We ran DFT-r2SCAN on Y$_{10}$Ga$_{3}$Sb$_{3}$ (No. 189) and found that its elastic modulus c$_{11}$ is 144 GPa, its elastic modulus c$_{12}$ is 43.0 GPa, its elastic modulus c$_{13}$ is 31.3 GPa, its elastic modulus c$_{33}$ is 107 GPa and its elastic modulus c$_{44}$ is 42.2 GPa.